DFT results

At the PET-OMat-S (machine-learned potential) level, Nb2WVC4 (P3m1) (remark: without LO-TO splitting) shows a highest phonon wavenumber at q = 0 (without LO–TO splitting) of 710 1/cm.

According to r2SCAN meta-GGA, LiPbYF6 (P-31c) has an electron density-of-states effective mass of 2.4 m_e, an effective density of states for electrons at T = 300 K of 9.4e+19 cm⁻³, a splitting between the lowest and second-lowest conduction bands of 0.31 eV, a hole effective mass mh* of 1.6 m_e, a density of states effective mass of holes of 1.7 m_e and a Nv at 300 K of 5.6e+19 cm⁻³.

At the r2SCAN meta-GGA level, orthorhombic SrSn (Pnma) shows a ⟨q_Bader⟩(Sr) of 1.33 e and a ⟨q_Bader⟩(Sn) of -1.33 e.

According to r2SCAN with HSE06 band edges, interstitial H in beta-SbO2 (C2/c) (in the growth that favours it most) has a formation energy (charge +1, Fermi level at VBM) of -1.47 eV and a formation energy (charge -1, Fermi level at VBM) of 4.99 eV.

At the r2SCAN meta-GGA level, orthorhombic Y2NiCu (Amm2) shows a Fermi-level density of states of 0.62 per eV per atom.

According to r2SCAN+rVV10, monoclinic hafnium triselenide (001) with a hexagonal PtSb(10-11) overlayer has a minimum atom–atom distance between film and substrate of 2.47 Å and an interfacial dipole of -0.20 eV.

According to r2SCAN with spin–orbit coupling, Cu2In2SeS3 (C2) (remark: The undoped crystal's own electrons and holes change the coefficient by 10 μV/K or more up to 10¹⁹ per cm³ at 600 K and up to 10²⁰ at 900 K, and the second set's often at heavier doping and lower temperature too. Those values, of which some even have their sign reversed, hang on the gap, and on giving electrons and holes the same relaxation time. r2SCAN usually makes a gap too narrow. HSE06 gives these bands a gap of 1.09 eV) has a S_undoped(300 K) with DOS scattering of -434 μV/K, a S_undoped(600 K) with DOS scattering of -192 μV/K and a S_undoped(900 K) with DOS scattering of -123 μV/K.

At the r2SCAN+rVV10 level, tetragonal Rb4RhTeCl12 (P4/mmm) shows a magnitude of the Rh spin magnetic moment with spin-orbit coupling of 0.37 Bohr magnetons and a net spin moment with SOC of 0.65 μB per formula unit.

According to r2SCAN meta-GGA, tetragonal AgAlSiO4 (I-4) has an electron density-of-states effective mass of 0.47 m_e, an effective density of states for electrons at T = 300 K of 8e+18 cm⁻³, a splitting between the lowest and second-lowest conduction bands of 4.60 eV, a hole effective mass mh* of 6.2 m_e, a density of states effective mass of holes of 17 m_e and a Nv at 300 K of 1.8e+21 cm⁻³.

According to r2SCAN meta-GGA, rhombohedral Sc2SiSe (R-3m) has a shear modulus of 48.5 GPa, a Young's modulus of elasticity of 121 GPa, a Poisson ratio of 0.25, a density ρ of 3.96 g cm⁻³, an incompressibility K of 79.3 GPa and a universal anisotropic index of 0.64.

According to r2SCAN meta-GGA, LiH2AsO4 (Pna21) has a shear modulus of 17 GPa and a Young's modulus of elasticity of 43 GPa.

According to r2SCAN+rVV10, orthorhombic Sr2CaAs2 (Ibam) (600 K) has a cubic anharmonicity of the forces at classical thermal amplitudes as a percentage of the harmonic term of 26, a % of heat-carrying phonon scattering from 4ph processes of 23 and a percentage of lattice thermal conductivity from wave-like tunnelling of 27.

At the r2SCAN meta-GGA level, triclinic Na3Si3N5 (P-1) shows an atomic volume of 11.8 Å³ per atom.

According to PBE0, monoclinic C3H9BrSn (P2_1/m) has a calculated smallest valence-to-conduction band gap at the same k-point of 6.448 eV.

At the r2SCAN with HSE06 band edges level, N on Se's site in Al2Se3 (Cc) (site 4a at 0.36 0.41 0.12) (remark: further charges may be stable) shows an E_ZPL (electron capture, initial charge 0) of 2.24 eV, a relaxation energy for electron capture in charge state 0 of 0.52 eV, a mean energy of the phonons coupled to electron capture by a center of charge 0 of 35 meV, a lower bound on the Huang–Rhys factor S for electron capture in charge state 0 of 14.6, a classical nonradiative multiphonon (NMP) barrier for electron capture in charge state 0 of 1.43 eV and an emission peak energy for radiative electron capture in charge state 0 of 1.72 eV.

According to r2SCAN+rVV10 with HSE06 band edges, a film of tetragonal ditantalum boride (001) on cubic barium zirconate (100) (remark: this method failed a lab check: a barrier's change between two metals on one substrate) has an n-type Schottky barrier of 1.06 eV and a p-type Schottky barrier of 3.62 eV.

At the r2SCAN meta-GGA level, triclinic RbHg(HF2)F4 (P-1) shows a F 2p electron count per atom (filled states) of 5.6 and a normalized first moment of the occupied F 2p projected density of states about the VBM of -1.88 eV.

According to r2SCAN meta-GGA, monoclinic NaLi2TaSi4O12 (C2) has an enthalpy of formation of -2.88 eV per atom.

At the PET-MAD level, the (-213) surface of Mn3MoS6 (P-1) shows a non-dissociative H2 adsorption energy for structures optimised and evaluated with a machine-learning interatomic potential of -0.35 eV.

At the r2SCAN meta-GGA level, tetragonal HgZnSn2Sb4 (I-4) shows a lowest zone-center optical phonon frequency (negative if imaginary) of 33.26 1/cm.

At the r2SCAN meta-GGA level, Hf4GaC2S (P-6m2) shows a Hf 5d projected DOS at the Fermi level (states/eV per Hf atom) of 0.31, a Ga 4s projected DOS at the Fermi level (states/eV per Ga atom) of 0.020, a Ga 4p projected DOS at the Fermi level (states/eV per Ga atom) of 0.12, a C 2p projected DOS at the Fermi level (states/eV per C atom) of 0.025 and a S 3p projected DOS at the Fermi level (states/eV per S atom) of 0.021.

According to r2SCAN meta-GGA, monoclinic MgPd6As2 (C2/m) has a Pd 4d projected DOS at the Fermi level (states/eV per Pd atom) of 0.26, an As 4s projected DOS at the Fermi level (states/eV per As atom) of 0.069 and an As 4p projected DOS at the Fermi level (states/eV per As atom) of 0.40.

According to r2SCAN meta-GGA, tetragonal Lu2Fe3Si5 (P4/mnc) has an EFG Vzz (Lu) of 11.8 ×10²¹ V/m², an asymmetry parameter η of the Lu EFG tensor of 0.44, a magnitude of e²qQ/h at the Lu site of 997 MHz and a position of the highest-frequency peak in the lutetium NQR spectrum of 209 MHz.

At the HSE06 with spin–orbit coupling level, orthorhombic gallium(III) selenide shows an intrinsic Seebeck coefficient along the a axis at 900 K of -270 μV/K, a thermoelectric power of the undoped crystal parallel to the b axis at 900 K of -908 μV/K and a Seebeck coefficient Sc of the undoped material at 900 K of -796 μV/K.